We ran PBEsol on CaCu2Sn2 (#63) and found that its unit-cell volume is 417.7 Å³ and its number of formula units Z is 4.
When La3CoGe (#11) is calculated with r2SCAN, the unit-cell volume is 269.9 Å³, the number of atoms in the cell is 10 and the volume per atom is 26.99 Å³.
When YFe3 (R-3m) is calculated with r2SCAN, the conventional cell volume (hexagonal axes, 36 atoms) is 568.4 Å³.
When Ag3Zn3In (#176) is calculated with PBEsol, the volume of the conventional unit cell is 227.1 Å³ and the number of atoms in the cell is 14.
We ran r2SCAN on B19 TiPd and found that its unit cell volume is 62.12 Å³, its number of atoms in the cell is 4 and its volume per atom is 15.53 Å³.
When AgCu5 (#189) is calculated with PBEsol+D3(BJ), the cell volume (6 atoms) is 70.62 Å³.
We ran r2SCAN+D3(BJ) on Tl3Ga3S3Te2Se (#157) and found that its unit cell volume is 334.1 Å³ and its number of atoms in the cell is 12.
We ran MACE-MPA-0 (machine-learned potential) on 2-manganese tetraphosphide (#2) and found that its conventional cell volume is 143.3 Å³, its number of atoms in the cell is 10 and its volume per atom is 14.33 Å³.
When L11 PtCu (#166) is calculated with PET-OMAD-S (machine-learned potential), the cell volume (hexagonal axes) is 80.27 Å³ and the number of formula units Z is 3.
When Hf36ZnSi17C18 (#187) is calculated with r2SCAN, the unit cell volume is 1115 Å³ and the number of formula units Z is 1.
When Zr4TiNbN6 (#156) is calculated with SevenNet-0 (machine-learned potential), the conventional cell volume is 139.8 Å³, the number of atoms in the cell is 12 and the volume per atom is 11.65 Å³.
When lautite (CuAsS) (Pnma) is calculated with PBE, the volume of the unit cell is 240.7 Å³ and the number of atoms in the cell is 12.
We ran LDA on Ni3Cu3In2 (#25) and found that its cell volume (8 atoms) is 101.3 Å³.
When wurtzite beryllium oxide (#186) is calculated with r2SCANh, the unit cell volume is 27.20 Å³ and the number of atoms in the cell is 4.
We ran r2SCAN on SrMgZnIn2 (#119) and found that its cell volume (10 atoms) is 259.8 Å³.
When RuSi2O6 (#162) is calculated with r2SCAN, the unit cell volume is 78.30 Å³ and the number of atoms in the cell is 9.
When Sr3CaPd4In2 (#1) is calculated with SevenNet-0 (machine-learned potential), the conventional cell volume is 257.0 Å³ and the number of formula units Z is 1.
When Ge5S2Se3 (#166) is calculated with LDA, the unit-cell volume (hexagonal axes) is 617.6 Å³, the number of formula units Z is 3 and the volume per atom is 20.59 Å³.
When Ge3Si (R3m) is calculated with r2SCAN, the conventional cell volume (hexagonal axes) is 266.0 Å³, the number of atoms in the cell is 12 and the volume per atom is 22.17 Å³.
We ran PBEsol on CsK2I3 (#164) and found that its unit cell volume is 282.5 Å³, its number of atoms in the cell is 6 and its volume per atom is 47.08 Å³.
We ran r2SCAN on Rb2Ba2U2O9 (#5) and found that its unit cell volume (Z = 2) is 543.3 Å³.
When tantalum monoboride (#63) is calculated with HSE06, the unit cell volume is 89.49 Å³, the number of formula units Z is 4 and the volume per atom is 11.19 Å³.
When Ti2Co3Al (Cmmm) is calculated with EAM (force field), the unit cell volume (Z = 2) is 167.7 Å³.
We ran SevenNet-0 (machine-learned potential) on MnFeNi6 (#123) and found that its cell volume is 178.6 Å³ and its number of atoms in the cell is 16.